[perturbation theory (r2SCAN)] InAlSb2 in I-42d, temperature: 600, bands: hse06, carriers: holes, doping: 19: optical dielectric constant (AMSET input) = 12.0
[r²SCAN] tetragonal LaIr2SnP in P4/nmm: Sn 5s PDOS per atom integrated over occupied states = 1.3, EF-referenced center of mass of the occupied Sn 5s partial DOS = -8.11 eV, Sn 5p PDOS per atom integrated over occupied states = 2.7, EF-referenced center of mass of the occupied Sn 5p partial DOS = -3.43 eV, P 3p PDOS per atom integrated over occupied states = 3.5, EF-referenced center of mass of the occupied P 3p partial DOS = -4.48 eV
[r2SCAN+rVV10 with HSE06 band edges] tetragonal Mg4TeSe2S in P-4m2, V_{Te}: zero-phonon energy for electron capture at a centre of charge +1 = 1.66 eV, dFC (electron capture, initial charge state +1) = 0.90 eV, ⟨ħω⟩ (e⁻ capture, initial q = +1) = 21 meV, lower bound on the Huang–Rhys factor S for electron capture in charge state +1 = 43.2, classical barrier for electron capture by multiphonon emission at a center of charge +1 = 0.16 eV, peak photon energy emitted if electron capture by the +1 charge state is radiative = 0.76 eV
[r²SCAN] tetragonal Ca3AuZn2 in P4/mmm: width of the hyperbolic region = 0.00 eV, mean interband ε″ (800–2500 nm) = 15